## hexagonal B₂Ru₃Sc [P6/mmm]
DFT (r2SCAN) results
shear modulus: 111 GPa
Young's modulus: 289 GPa